Simulation summary

r2SCAN+rVV10 gives orthorhombic ZnFrI₃ in No. 36 a constant-volume heat capacity at 50 K of 85.5 J/(mol K), a constant-volume heat capacity at 100 K of 109.0 J/(mol K), a constant-volume heat capacity at 200 K of 120.0 J/(mol K), a constant-volume heat capacity at 298 K of 122.5 J/(mol K), a constant-volume heat capacity at 600 K of 124.0 J/(mol K) and a constant-volume heat capacity at 1000 K of 124.5 J/(mol K).

r2SCAN+U gives orthorhombic NiFeO₅P in No. 62 a constant-volume heat capacity at 50 K of 15.2 J/(mol K), a constant-volume heat capacity at 100 K of 51.2 J/(mol K), a constant-volume heat capacity at 200 K of 105.6 J/(mol K), a constant-volume heat capacity at 298 K of 136.8 J/(mol K), a constant-volume heat capacity at 600 K of 176.0 J/(mol K) and a constant-volume heat capacity at 1000 K of 189.6 J/(mol K).

r2SCAN+U predicts that Rh2O3(II)-type ferric oxide (Fe2O3) has a constant-volume heat capacity at 50 K of 8.0 J/(mol K), a constant-volume heat capacity at 100 K of 32.5 J/(mol K), a constant-volume heat capacity at 200 K of 74.5 J/(mol K), a constant-volume heat capacity at 298 K of 96.0 J/(mol K), a constant-volume heat capacity at 600 K of 116.0 J/(mol K) and a constant-volume heat capacity at 1000 K of 121.5 J/(mol K). Measurements on Fe2O3 (haematite, R-3c) find a heat capacity of 103.85 J/(mol K) (298 K).

r2SCAN+rVV10 gives BiGa2Se4 in P4/nnc a constant-volume heat capacity at 50 K of 68.6 J/(mol K), a constant-volume heat capacity at 100 K of 121.8 J/(mol K), a constant-volume heat capacity at 200 K of 156.8 J/(mol K), a constant-volume heat capacity at 298 K of 165.9 J/(mol K), a constant-volume heat capacity at 600 K of 172.2 J/(mol K) and a constant-volume heat capacity at 1000 K of 173.6 J/(mol K).